DFT results

At the rVV10 level, PbSrPBr [Pmm2] shows a unit cell volume of 165.2 Å³ and a number of formula units Z of 1.

At the HSEsol level, LiKGeF$_6$ [P6$_3$mc] shows a cell volume V (18 atoms) of 245.7 Å³.

According to MACE-MPA-0 (machine-learned potential), BiSbS$_3$ [Immm] has a cell volume V (20 atoms) of 491.7 Å³.

At the GGA-PBEsol level, AuHf$_2$ [I4/mmm] shows a unit cell volume of 119.0 Å³ and a number of formula units Z of 2.